Computed values

- Y2Co14B in P42/mnm, tetragonal: r²SCAN heat of formation -0.1 eV/atom
- Rb2CuCrS4 in Fddd, orthorhombic: r2SCAN+rVV10 maximum ρλ over the transport axes 418 ×10⁻¹⁶ Ω m², degree of transport spin polarisation 100 %
- FeSi-type ruthenium monosilicide, Pd at the Si position, 6.25% Pd substitution: PBEsol+DMFT largest paramagnetic-state d-shell local moment at long times 0.114 μB, largest instantaneous d-shell magnetic moment 1.454 μB
- calcium sulfate in P6222, hexagonal: r²SCAN average Bader charge of Ca 1.70 e, average Bader charge of S 4.10 e, average Bader charge of O -1.45 e